We ran r2SCAN on tetragonal Al$_2$Pd$_6$Ge [P4$_2$/mnm, No. 136] and found that its electrons per atom (filled shells, Ge 4p) is 2.6 and its band centre from the Fermi level (filled shells, Ge 4p) is -5.08 eV.
We ran r2SCAN on monoclinic K$_2$RuN$_3$O$_5$Cl$_3$ [P2$_1$/m, No. 11] and found that its field gradient Vzz (Ru) is 3.06 ×10²¹ V/m², its field gradient's asymmetry (Ru) is 0.17, its quadrupole coupling size (Ru) is 34.1 MHz and its highest NQR line (Ru) is 10.2 MHz.